## Pd5GeP (P4/mmm, tetragonal)
r2SCAN results
Re(ε) at 633 nm: -1.8
dielectric loss factor ε″ at 633 nm wavelength: 31

## CrO3 (Ama2), self-trapped hole
r²SCAN+rVV10 results
E_trap: 0.24 eV
height of the level above the top of the valence band: 1.05 eV
distortion energy E_dist: 0.81 eV
hopping energy barrier E_hop: 0.19 eV

## layered LiCoO2, CB electrons
HSE06 + spin-orbit coupling results
S (300 K, doping 1e+18 cm⁻³): -721 uV/K
S (300 K, doping 1e+19 cm⁻³): -522 uV/K
S (300 K, doping 1e+20 cm⁻³): -326 uV/K
S (300 K, doping 1e+21 cm⁻³): -146 uV/K

## ScZr2 intermetallic (Cmcm, orthorhombic)
r2SCAN results
ω_max: 227 cm-1
average phonon frequency: 146 cm-1
Debye temperature from the mean phonon frequency: 281 K
largest phonon DOS gap: 0 cm-1
ZPE: 27.2 meV per atom
specific heat at constant volume at 298 K: 0.315 kJ/(kg K)

## CuFeTeO6 (P4_2nm, tetragonal)
r²SCAN+U and HSE06 results
low-frequency dielectric constant: 17.0

## UOI3 (C2/m, monoclinic)
r²SCAN+rVV10 results
me* along b: 14 m_0
effective electron mass at 5° to the a direction: 48 m_0

## Ta8Rh intermetallic (I4/mmm, tetragonal)
r2SCAN results
Re(ε) at 633 nm: -8.4
dielectric loss factor ε″ at 633 nm wavelength: 23

## AuCu3-type PuAl3, +4.5% biaxial strain parallel to (001)
mBEEF results
average volume per atom: 19.5 Å^3/atom

## 2H-MoS2 (P6_3/mmc, hexagonal), N_S–Se_S pair
HSE06 results
binding energy (p-type limit, EF = Ev, positive if bound): 0.03 eV
binding energy (neutral pair from neutral constituents, positive if bound): 0.03 eV

## Na3H2Cl (P-3m1, trigonal)
r2SCAN results
magnitude of CQ(Cl): 7.24 MHz
position of the highest-frequency peak in the chlorine NQR spectrum: 3.62 MHz

## Sc2AlB6 (scandium aluminum boride) (P6/mmm, hexagonal)
r2SCAN results
Re(ε) at 633 nm: 2.7
dielectric loss factor ε″ at 633 nm wavelength: 6.5

## SrPdAgGa2 intermetallic (P4/nmm, tetragonal)
r2SCAN results
interband contribution to ε2 at 3 eV: 4.8
interband contribution to ε2 at 5 eV: 6.4

## α-quartz SiO2, Sn_Si–K_i pair
HSE06 results
remark: the host may rearrange around Sn_Si–K_i(0)
binding energy (neutral pair from neutral constituents, positive if bound): 2.84 eV

## ordered Hg0.5Cd0.5S2 (P2_1/c, monoclinic)
r²SCAN+rVV10 results
average volume per atom: 21.4 Å^3/atom

## W2Mo5 (I4/mmm)
r²SCAN+SOC results
density of electronic states g(E) within roughly 0.2 eV on either side of the Fermi level: 0.518 states/eV per atom

## Rb2YP2S7 (C2, monoclinic)
r²SCAN+rVV10 results
average volume per atom: 25.5 Å^3/atom

## C12H16Br2CuN4O4 (P2_1/c, monoclinic)
r²SCAN+rVV10 results
E_f: -0.36 eV per atom

## BaCu(SeO3)2 (C2/c, monoclinic)
r2SCAN results
shear elastic modulus: 17.2 GPa
E: 45.6 GPa
transverse contraction ratio: 0.32
calculated density: 4.54 g/cm³
B: 35.6 GPa
universal anisotropy index (5G_V/GR + KV/KR − 6): 2.2

## ZrTi5Zn4 (P4/mmm)
r2SCAN results
average Ti Bader charge: 0.87 e
average Zn Bader charge: -1.11 e

## Zr2TaZn intermetallic (Pmmm, orthorhombic)
r2SCAN results
avg. Bader vol. (Zr): 16.7 Å3
avg. Bader vol. (Ta): 24.3 Å3
avg. Bader vol. (Zn): 20.3 Å3

## Na2GeTeO6 (P-31c, trigonal)
r2SCAN results
E_f: -1.69 eV per atom

## Cmcm ZrSi2(010) on I-42m Cu2CdSnS4(001)
r²SCAN+rVV10 with HSE06 band edges results
remark: this method failed a lab check: a barrier's change between two metals on one substrate
Ec − EF at the interface: 0.347 eV
EF − Ev at the interface: 0.723 eV

## Ba3Pd2Sn4 intermetallic (C2/m, monoclinic), 119Sn Mössbauer spectroscopy
r2SCAN results
mean IS (vs. CaSnO3 or SnO2): 2.02 mm/s

## Ti3FeAl3Ge2 (titanium iron aluminum germanide) (P-62m, hexagonal)
r2SCAN results
net spin moment: 0.00 μB per atom

## Cu3In2FeS6 (C2)
PET-OMat-S (machine-learned potential) results
remark: not the ground state
average volume per atom: 20.5 Å^3/atom

## YScAl intermetallic (Cmcm, orthorhombic), (0 1 1) face
r²SCAN+rVV10 results
surface energy per unit area: 1.53 J m-2

## Ba2FeO3Br (P4/nmm)
r²SCAN+U+rVV10 results
nearest-neighbour Fe–O distance: 1.89 Å
nearest-neighbour Ba–O distance: 2.68 Å
nearest-neighbour Ba–Br distance: 3.22 Å

## IrCuAl2 (P-6m2), on the lattice of NiCuAl2
vdW-DF2 results
remark: doubtful
mean magnitude of the group velocity on the Fermi surface: 5.492 10⁵ m/s

## Mg2Pt3O8 (magnesium platinum oxide) (C2/m, monoclinic), Pt_Mg, in equilibrium with the competing phases the host would decompose into
r²SCAN with HSE06 band edges results
formation energy E_f of the defect with charge 0 for a Fermi level at the top of the valence band: 2.19 eV
formation energy E_f of the defect with charge -1 for a Fermi level at the top of the valence band: 4.85 eV
formation energy E_f of the defect with charge -2 for a Fermi level at the top of the valence band: 6.94 eV
formation energy E_f of the defect with charge -3 for a Fermi level at the top of the valence band: 9.71 eV

## CoIrPt6 intermetallic (I4/mmm, tetragonal)
r2SCAN results
maximum integrated spin magnetization within an atomic sphere: 2.35 Bohr magnetons

## CaIrGe (calcium iridium germanide) (P2_1/c, monoclinic)
r2SCAN results
interband contribution to ε2 at 3 eV: 13
interband contribution to ε2 at 5 eV: 6.2

## Y6MoO12 (R-3), Nb on Mo's site
r²SCAN with HSE06 band edges results
ZPL (e⁻ capture at q = 0): 2.73 eV
Franck–Condon shift for electron capture at charge 0: 1.18 eV
⟨ħω⟩ (e⁻ capture, initial q = 0): 52 meV
lower bound on the Huang–Rhys factor S for electron capture in charge state 0: 22.6
classical barrier height Eb for radiationless electron capture at defect charge 0: 0.51 eV
free-to-bound emission peak (radiative electron capture, initial q = 0): 1.55 eV